Within DFT (PBEsol), paratellurite (tellurium(IV) oxide) is found to have a cell volume V (Z = 4) of 174.7 Å³.
Within DFT (r2SCAN), Y2TeO6 in P212121 is found to have a conventional cell volume (Z = 4) of 474.8 Å³.
indium monophosphide (InP) was studied in DFT (r2SCAN), where its volume of the unit cell (Z = 4) equals 206.1 Å³ and its volume per atom equals 25.76 Å³.
ZnHgGeTe4 in C2 was studied in DFT (PBEsol), where its volume of the unit cell equals 425.7 Å³ and its number of atoms in the cell equals 14.
LuFe2O4 in R-3m was studied in DFT (LDA), where its volume of the conventional unit cell (hexagonal axes, 21 atoms) equals 237.5 Å³.
Within DFT (r2SCAN), PbUO4 in Pbcm is found to have a unit cell volume (Z = 4) of 367.7 Å³.
ThOsSi3 in I4mm was studied in DFT (r2SCAN), where its conventional cell volume (Z = 2) equals 179.0 Å³.
HfTi2N3 in I4/mmm was studied in PET-OMAD-S (machine-learned potential), where its conventional cell volume equals 121.4 Å³, its number of atoms in the cell equals 12 and its volume per atom equals 10.11 Å³.
Within BLYP, CaZn5O6 in Cm is found to have a unit cell volume (24 atoms) of 327.1 Å³.
Within HISS, Ti4SnPN2 in P-6m2 is found to have a cell volume V (Z = 1) of 103.0 Å³.
GaAl2PAs2 in P3m1 was studied in DFT (PBE), where its conventional cell volume (6 atoms) equals 136.0 Å³.
ordered In1.5Ga0.5S3 in I41/amd was studied in r²SCAN+rVV10, where its cell volume (80 atoms) equals 1793 Å³.
LaZrC2 in R-3m was studied in DFT (r2SCAN), where its volume of the unit cell (hexagonal axes, 12 atoms) equals 195.8 Å³ and its volume per atom equals 16.32 Å³.
Within bond-order (force field), ordered Cd0.5Zn0.5Te in Pmn21 is found to have a unit-cell volume of 244.7 Å³ and a number of atoms in the cell of 8.
Within PET-OMat-S (machine-learned potential), Mn2SbBi in R-3m is found to have a unit cell volume (hexagonal axes, Z = 3) of 276.2 Å³.
Mo3Zn in Pm-3n was studied in DFT (PBEsol), where its cell volume (Z = 2) equals 117.6 Å³ and its volume per atom equals 14.70 Å³.
plumbic oxide (PbO2) in Pnma was studied in DFT (r2SCAN), where its unit-cell volume (12 atoms) equals 160.0 Å³.
Within DFT (PBEsol), WAl2 in Fm-3m is found to have a volume of the conventional unit cell of 221.7 Å³ and a number of formula units Z of 4.
ScIn2AlO6 in R3 was studied in DFT (r2SCAN), where its unit cell volume (hexagonal axes, Z = 3) equals 339.0 Å³ and its volume per atom equals 11.30 Å³.
In2Ga2PSb3 in P3m1 was studied in OFR2, where its unit cell volume equals 233.3 Å³ and its number of formula units Z equals 1.
Cs12Ag6Bi5ICl36 in C2/m was studied in HSEsol, where its conventional cell volume (Z = 2) equals 3707 Å³.
Zr2PdAs3 in P-4m2 was studied in DFT (PBEsol), where its unit cell volume (6 atoms) equals 109.9 Å³.
Within vdW-DF-cx, MgZnO2 in R-3m is found to have a volume of the conventional unit cell (hexagonal axes, 12 atoms) of 116.8 Å³ and a volume per atom of 9.733 Å³.
Within DFT (PBEsol), La2TaNbO8 in C2 is found to have a volume of the conventional unit cell of 324.7 Å³ and a number of formula units Z of 2.